Calculated properties

- ZrSnBr$_{8}$ (P2, monoclinic): rVV10 G$_{H}$ 6.92 GPa, polycrystalline Young's modulus (Hill) 18.02 GPa, ν$_{H}$ 0.302
- TlZnVF6 (Imma): r²SCAN+U shifted to the HSE06 gap direct absorption onset at α = 1 μm⁻¹ 5.08 eV, calculated absorption edge offset above E$_{g}$ 1.40 eV, direct absorption onset at α = 10 μm⁻¹ 7.25 eV, linear absorption coefficient (direct transitions, 589 nm) 0.00 per μm, η$_{max}$ of an ideal 0.5 μm thick solar cell (direct transitions only) 0.0 %